Task: estimate the PBEsol+DMFT at 600 K, paramagnetic result for Ba4 Ca1 O12 Tc3 (space group R-3m, No. 166) (double counting: following, kelvin: 600).
Answer: DMFT gap in the paramagnetic phase 0.0 eV, largest screened local moment along one axis from paramagnetic DMFT 1.8 μ_B and highest DMFT-calculated instantaneous local moment along the quantization axis 2.28 μ_B

Task: estimate the PBEsol+DMFT at 600 K with a fixed double counting, paramagnetic result for Fe4 Pt2 Y1 (space group P4_2/mnm, No. 136) (double counting: fixed, kelvin: 600).
Answer: DMFT gap in the paramagnetic phase 0.0 eV, largest screened local moment along one axis from paramagnetic DMFT 2.4 μ_B and highest DMFT-calculated instantaneous local moment along the quantization axis 2.68 μ_B

Task: estimate the PBEsol+DMFT at 600 K, paramagnetic result for LiMnP (space group Pnma) (double counting: following, kelvin: 600).
Answer: DMFT gap in the paramagnetic phase 0.7 eV, largest screened local moment along one axis from paramagnetic DMFT 4.3 μ_B and highest DMFT-calculated instantaneous local moment along the quantization axis 4.34 μ_B

Task: estimate the PBEsol+DMFT at 600 K, paramagnetic result for F4 Mn1 Na1 (space group C2/m, No. 12) (double counting: following, kelvin: 600).
Answer: DMFT gap in the paramagnetic phase 3.5 eV, largest screened local moment along one axis from paramagnetic DMFT 3.9 μ_B and highest DMFT-calculated instantaneous local moment along the quantization axis 3.98 μ_B